Calculated properties

CsMg3ZnPAs2 [#25], (010) biaxial strain, ε = -1.5% / r²SCAN+rVV10 / photon energy at which the absorption coefficient reaches 10 μm⁻¹ 2.729 eV / 589 nm reflectivity 27.61 % / n(589 nm) 3.207 / k at 589 nm 0.146 / n(193 nm) 1.190 / k at 193 nm 2.129
SnGeSe4 [#17], (2,2) superlattice / evGW@r²SCAN / photon energy at which the absorption coefficient reaches 10 μm⁻¹ 3.323 eV / 589 nm reflectivity 20.59 % / n(589 nm) 2.661 / k at 589 nm 0.000 / n(193 nm) 2.091 / k at 193 nm 2.134
CsLi3Ta4Se12 [#204] / HSE06 / photon energy at which the absorption coefficient reaches 10 μm⁻¹ 0.256 eV / 589 nm reflectivity 50.24 % / n(589 nm) 3.481 / k at 589 nm 2.811 / n(193 nm) 1.962 / k at 193 nm 0.962
MgCdSe2 [#38], (100) biaxial strain, ε = -0.5% / SOGGA / photon energy at which the absorption coefficient reaches 10 μm⁻¹ 2.844 eV / 589 nm reflectivity 21.83 % / n(589 nm) 2.736 / k at 589 nm 0.203 / n(193 nm) 2.364 / k at 193 nm 2.022
SeOCl2 [#11], P = 0.5 GPa / HSE06+D3(BJ) / photon energy at which the absorption coefficient reaches 10 μm⁻¹ 4.474 eV / 589 nm reflectivity 11.86 % / n(589 nm) 2.050 / k at 589 nm 0.000 / n(193 nm) 1.501 / k at 193 nm 1.125
CuCd2GaS4 [Pmn21] / evGW@r²SCAN / photon energy at which the absorption coefficient reaches 10 μm⁻¹ 3.145 eV / 589 nm reflectivity 21.29 % / n(589 nm) 2.690 / n(193 nm) 2.557 / k at 193 nm 1.631
4H-tin disulfide / mTASK / photon energy at which the absorption coefficient reaches 10 μm⁻¹ 4.013 eV / 589 nm reflectivity 17.93 % / n(589 nm) 2.469 / k at 589 nm 0.000 / n(193 nm) 2.650 / k at 193 nm 0.870 [expt.: SnS2 (P-3m1): refractive index = 2.16 (at 589 nm, least principal value)]
ilmenite-type ZnGeO3 [R-3], -2.25% biaxial strain in the (11-20) plane, other dimensions held / r²SCAN / photon energy at which the absorption coefficient reaches 10 μm⁻¹ 5.071 eV / 589 nm reflectivity 10.81 % / n(589 nm) 1.980 / k at 589 nm 0.000 / n(193 nm) 2.269 / k at 193 nm 0.309